crystal  symmetry  case  method  work function φ [eV]
LaNi$_4$Si$_2$(1 0 1)  I4/mcm  12.8 Å thick film  DFT-r2SCAN  3.55